Computed values

Calculations on a H(i) center in ordered MgSe0.5S0.5 in R-3m with r2SCAN with HSE06 band edges (remark: further charges may be stable) yield a (+/-) transition level above the valence band of 2.15 eV and a (+/-) transition level below the conduction band of 0.75 eV. Calculations on a Sb(Sn) center in SnAg2Se2S in Cmc21 with HSE06 (remark: further charges may be stable) yield a (+/-) transition level above the valence band of 0.35 eV and a (+/-) transition level below the conduction band of 0.46 eV. With DD-RSH-CAM, we obtain for a Vac(N) center in K-phase YSiO2N in C2/c (Wyckoff position 8f (0.1, 0.34, 0.12)) (remark: By its imaginary polar vibration the perfect crystal would distort at 0 K, and these numbers are for the undistorted form) a (3+/+) transition level above the valence band of 2.28 eV, a (3+/+) transition level below the conduction band of 4.83 eV, a (+/-) transition level above the valence band of 5.69 eV and a (+/-) transition level below the conduction band of 1.42 eV. With HSE06, we obtain for a Mn(Zr) center in ZrPdBi2O6 in C2 a (0/-) acceptor level above the valence band of 1.13 eV, a (0/-) acceptor level below the conduction band of 1.49 eV, a (-/3-) transition level above the valence band of 1.87 eV and a (-/3-) transition level below the conduction band of 0.75 eV.